According to r²SCAN, Ti2PdSi2 (P4/mbm) has a Ti 3d orbital occupancy per atom of 3.0, an occupied Ti 3d band centre relative to E_F of -2.07 eV, a Pd 4d orbital occupancy per atom of 9.2, an occupied Pd 4d band centre relative to E_F of -4.30 eV, a Si 3p orbital occupancy per atom of 3.0 and an occupied Si 3p band centre relative to E_F of -4.04 eV.
According to r2SCAN+rVV10, rhombohedral K3CePu3Se8 (R-3m) has a Pu 5f orbital occupancy per atom of 5.2, an occupied Pu 5f band centre relative to E_F of -1.08 eV, a Se 4p orbital occupancy per atom of 4.6 and an occupied Se 4p band centre relative to E_F of -2.37 eV.
At the r2SCAN+rVV10 level, tetragonal LaCu2Sb2O4Te2 (I4/mmm) shows a Sb 5s orbital occupancy per atom of 1.7, an occupied Sb 5s band centre relative to E_F of -8.26 eV, a Sb 5p orbital occupancy per atom of 1.6, an occupied Sb 5p band centre relative to E_F of -5.40 eV, an O 2p orbital occupancy per atom of 4.9 and an occupied O 2p band centre relative to E_F of -4.75 eV.
At the r²SCAN level, BaZn2AlSi (I4mm) shows a Si 3p orbital occupancy per atom of 3.8 and an occupied Si 3p band centre relative to E_F of -2.47 eV.
At the r²SCAN level, tetragonal Hf2ZrGeO8 (I-42m) shows a Hf 5d orbital occupancy per atom of 1.7, a mean energy of the filled hafnium 5d states measured from the valence band edge of -3.24 eV, a Zr 4d orbital occupancy per atom of 1.7, a mean energy of the filled zirconium 4d states measured from the valence band edge of -3.40 eV, a Ge 4s orbital occupancy per atom of 0.6 and a mean energy of the filled germanium 4s states measured from the valence band edge of -7.09 eV.
At the r²SCAN level, orthorhombic Ca3MoN4 (Pnma) shows a Mo 4d orbital occupancy per atom of 3.9, a mean energy of the filled molybdenum 4d states measured from the valence band edge of -3.42 eV, a N 2p orbital occupancy per atom of 4.4 and a mean energy of the filled nitrogen 2p states measured from the valence band edge of -1.92 eV.
At the r2SCAN+rVV10 level, tetragonal Ag5Te3 (I4/mcm) shows an Ag 4d orbital occupancy per atom of 9.8, an occupied Ag 4d band centre relative to E_F of -4.51 eV, a Te 5s orbital occupancy per atom of 1.9, an occupied Te 5s band centre relative to E_F of -11.41 eV, a Te 5p orbital occupancy per atom of 4.6 and an occupied Te 5p band centre relative to E_F of -2.89 eV.
According to r2SCAN+rVV10, monoclinic VTeSe (C2/m) has a V 3d orbital occupancy per atom of 3.8, an occupied V 3d band centre relative to E_F of -2.10 eV, a Te 5s orbital occupancy per atom of 1.9, an occupied Te 5s band centre relative to E_F of -11.09 eV, a Te 5p orbital occupancy per atom of 4.3 and an occupied Te 5p band centre relative to E_F of -2.67 eV.
According to r²SCAN, monoclinic lithium gadolinium orthoborate (P21/c) has an O 2p orbital occupancy per atom of 5.1 and a mean energy of the filled oxygen 2p states measured from the valence band edge of -2.56 eV.
At the r²SCAN level, MgAu2 (C2/m) shows an Au 5d orbital occupancy per atom of 9.8 and an occupied Au 5d band centre relative to E_F of -4.85 eV.
At the r2SCAN+rVV10 level, monoclinic LiTl3Pu2S6 (C2/m) shows a Tl 6s orbital occupancy per atom of 1.8, a mean energy of the filled thallium 6s states measured from the valence band edge of -4.06 eV, a Tl 6p orbital occupancy per atom of 0.9, a Pu 6d orbital occupancy per atom of 2.4, a Pu 5f orbital occupancy per atom of 5.0 and a mean energy of the filled plutonium 5f states measured from the valence band edge of -1.37 eV.
According to r2SCAN+rVV10, monoclinic PdAu2Bi6 (P21/c) has a Bi 6p orbital occupancy per atom of 3.1 and an occupied Bi 6p band centre relative to E_F of -3.08 eV.
At the r2SCAN+rVV10 level, orthorhombic SbAsS3 (Pnma) shows a Sb 5s orbital occupancy per atom of 1.9, a mean energy of the filled antimony 5s states measured from the valence band edge of -8.29 eV, a Sb 5p orbital occupancy per atom of 2.4, an As 4s orbital occupancy per atom of 1.9, a mean energy of the filled arsenic 4s states measured from the valence band edge of -9.91 eV and an As 4p orbital occupancy per atom of 2.6.
At the r²SCAN level, monoclinic CuInHfS3 (P21/m) shows a S 3p orbital occupancy per atom of 4.7 and a mean energy of the filled sulfur 3p states measured from the valence band edge of -3.57 eV.
At the r²SCAN level, tetragonal Hf2TiInC (P4/mmm) shows a Hf 5d orbital occupancy per atom of 3.0, an occupied Hf 5d band centre relative to E_F of -2.81 eV, a Ti 3d orbital occupancy per atom of 2.8, an occupied Ti 3d band centre relative to E_F of -2.05 eV, an In 5s orbital occupancy per atom of 1.1 and an occupied In 5s band centre relative to E_F of -6.85 eV.
At the r²SCAN level, Ba3LaNb2O9 (P-3m1) shows a Ba 5p orbital occupancy per atom of 5.9, an occupied Ba 5p band centre relative to E_F of -14.44 eV, a La 5d orbital occupancy per atom of 1.3, an occupied La 5d band centre relative to E_F of -5.57 eV, a La 4f orbital occupancy per atom of 0.3 and an occupied La 4f band centre relative to E_F of -4.77 eV.
According to r²SCAN, huntite-type yttrium gallium borate has a B 2p orbital occupancy per atom of 1.0, a mean energy of the filled boron 2p states measured from the valence band edge of -4.56 eV, an O 2p orbital occupancy per atom of 4.9 and a mean energy of the filled oxygen 2p states measured from the valence band edge of -2.90 eV.
According to r2SCAN+rVV10, tetragonal caesium tetrachloropalladate(II) (P4/mmm) has a Cs 5p orbital occupancy per atom of 6.0, a mean energy of the filled cesium 5p states measured from the valence band edge of -6.59 eV, a Pd 4d orbital occupancy per atom of 8.8, a mean energy of the filled palladium 4d states measured from the valence band edge of -1.33 eV, a Cl 3p orbital occupancy per atom of 5.6 and a mean energy of the filled chlorine 3p states measured from the valence band edge of -2.03 eV.
At the r2SCAN+rVV10 level, BiSc3Te2 (I4/mmm) shows a Te 5s orbital occupancy per atom of 1.7, an occupied Te 5s band centre relative to E_F of -12.91 eV, a Te 5p orbital occupancy per atom of 4.7 and an occupied Te 5p band centre relative to E_F of -4.60 eV.
According to r²SCAN, cubic RbEu3F10 (Fm-3m) has a F 2p orbital occupancy per atom of 5.5 and a mean energy of the filled fluorine 2p states measured from the valence band edge of -2.45 eV.
According to r²SCAN, tetragonal ScRu2In (P4/mmm) has a Sc 3d orbital occupancy per atom of 1.8, an occupied Sc 3d band centre relative to E_F of -2.06 eV, a Ru 4d orbital occupancy per atom of 7.5, an occupied Ru 4d band centre relative to E_F of -1.75 eV, an In 5s orbital occupancy per atom of 1.0 and an occupied In 5s band centre relative to E_F of -6.40 eV.
At the r²SCAN level, orthorhombic La2Ni2Si (Immm) shows a Si 3p orbital occupancy per atom of 3.0 and an occupied Si 3p band centre relative to E_F of -2.83 eV.
At the r2SCAN+rVV10 level, tetragonal K2YbMgAs2 (P-4m2) shows a K 3p orbital occupancy per atom of 6.0, a mean energy of the filled potassium 3p states measured from the valence band edge of -15.98 eV, an Yb 5d orbital occupancy per atom of 2.0, an Yb 4f orbital occupancy per atom of 13.8, a mean energy of the filled ytterbium 4f states measured from the valence band edge of -0.07 eV and an As 4s orbital occupancy per atom of 1.6.
At the r²SCAN level, C36 NbZn2 shows a Nb 4d orbital occupancy per atom of 4.8, an occupied Nb 4d band centre relative to E_F of -1.39 eV, a Zn 3d orbital occupancy per atom of 9.9 and an occupied Zn 3d band centre relative to E_F of -7.32 eV.